HSE06 gives SrBaNBr in R-3m a unit-cell volume (hexagonal axes, Z = 6) of 642.7 Å³ and a volume per atom of 26.78 Å³.
EAM (force field) predicts that CuAuTa6 in Pm-3 has a unit-cell volume (8 atoms) of 144.7 Å³.
MACE-MPA-0 (machine-learned potential) predicts that ordered CdBeS1.5Te0.5 in P3m1 has a unit-cell volume of 172.5 Å³ and a number of atoms in the cell of 8.
r2SCAN predicts that FeMnZr in Amm2 has a unit-cell volume of 375.1 Å³, a number of formula units Z of 8 and a volume per atom of 15.63 Å³.
r2SCAN+SOC predicts that NbZrCN in R3m has a unit-cell volume (hexagonal axes) of 140.9 Å³ and a number of formula units Z of 3.
rev-vdW-DF2 gives In2Te4S in C2/m a unit-cell volume (Z = 2) of 446.7 Å³ and a volume per atom of 31.90 Å³.
r2SCAN+U+rVV10 predicts that CaCu3O4 in Pm-3n has a unit-cell volume of 169.8 Å³ and a number of atoms in the cell of 16.
PBEsol gives PtSi in C2/m a unit-cell volume (8 atoms) of 127.7 Å³.
PET-OMat-S (machine-learned potential) gives Cd3STe2 in Imm2 a unit-cell volume of 391.5 Å³, a number of formula units Z of 2 and a volume per atom of 32.63 Å³.
PBE+D3(BJ) predicts that ReMo3S8 in P-6m2 has a unit-cell volume (Z = 1) of 206.0 Å³.
PET-OMat-S (machine-learned potential) gives matlockite-type BaFBr in P4/nmm a unit-cell volume (6 atoms) of 159.0 Å³.
MACE-MPA-0 (machine-learned potential) predicts that InLaC in P4/nmm (remark: doubtful: it relaxed to a cell whose proportions differ from the given one's by over 8%) has a unit-cell volume of 147.4 Å³ and a number of atoms in the cell of 6.
r2SCAN predicts that RbGe2AsBr2 in P-6m2 has a unit-cell volume of 169.9 Å³ and a number of atoms in the cell of 6.
LDA gives beta′-ZnAg in Pm-3m a unit-cell volume (2 atoms) of 29.29 Å³ and a volume per atom of 14.65 Å³.
rVV10 gives SnMoS4 in P2/m a unit-cell volume (Z = 1) of 129.2 Å³ and a volume per atom of 21.53 Å³.
WC gives Pt5YTe in P4/mmm a unit-cell volume (Z = 1) of 128.6 Å³ and a volume per atom of 18.37 Å³.
r2SCAN gives Ti5Si2Sb in I4/mcm a unit-cell volume (32 atoms) of 526.4 Å³.
PBEsol+D3(BJ) predicts that GaInAsBi in R3m has a unit-cell volume (hexagonal axes, Z = 3) of 345.7 Å³ and a volume per atom of 28.81 Å³.
optB88-vdW gives AlMg14Sb in P-6m2 a unit-cell volume of 358.8 Å³, a number of atoms in the cell of 16 and a volume per atom of 22.42 Å³.
r2SCAN+rVV10 gives C6H2Cl3OTl in C2/c a unit-cell volume (104 atoms) of 1559 Å³ and a volume per atom of 14.99 Å³.
optB88-vdW gives MnPb2O4 in P-421c a unit-cell volume (56 atoms) of 860.7 Å³.
r2SCAN predicts that LiGeTa2O6 in R3m has a unit-cell volume (hexagonal axes, 30 atoms) of 385.2 Å³ and a volume per atom of 12.84 Å³.
PBEsol gives SnAg2STeSe in Cc a unit-cell volume of 655.9 Å³ and a number of formula units Z of 4.
r2SCAN+U predicts that LaFe4Cm3O12 in Pm has a unit-cell volume (20 atoms) of 239.0 Å³ and a volume per atom of 11.95 Å³.
r2SCAN predicts that BaSrHfSnO6 in P4/n has a unit-cell volume (Z = 2) of 278.1 Å³.
PBEsol gives NaTh2N3 in Immm a unit-cell volume of 200.6 Å³, a number of formula units Z of 2 and a volume per atom of 16.72 Å³.
PBE gives wurtzite CdS in P63mc a unit-cell volume (Z = 2) of 104.4 Å³.
SevenNet-0+D3(BJ) (machine-learned potential) gives SnHfCa2O6 in P4/mmm a unit-cell volume of 134.1 Å³ and a number of atoms in the cell of 10.
PET-OMat-S (machine-learned potential) gives Ni3RhRu4 in Imm2 a unit-cell volume of 205.5 Å³ and a number of formula units Z of 2.
r2SCAN+rVV10 gives In3Tl2RbCl6 in C2/m a unit-cell volume (Z = 2) of 777.1 Å³ and a volume per atom of 32.38 Å³.
r2SCAN+rVV10 predicts that C14H10MnN6Ni in C2/m has a unit-cell volume (Z = 2) of 741.1 Å³.
PET-OMat-S (machine-learned potential) gives CuPdPt2Mg4 in R-3m a unit-cell volume (hexagonal axes, 24 atoms) of 381.3 Å³ and a volume per atom of 15.89 Å³.